First-principles data

monoclinic CdSb2F8 (space group C2/m) by r²SCAN+rVV10 => E_hull 24 meV atom⁻¹, E_coh per atom 3.77 eV/atom, mass per unit volume 5.04 g/cm³, formation energy with SOC -2.481 eV/atom